Computed values

compound & theory & shortest interatomic distance across the interface [Å] & dipole-induced potential shift at the interface [eV] \\
\hline
magnesium (0001)/Li2CeN2 (0001) interface & r²SCAN+rVV10 & 2.16 & 2.14 \\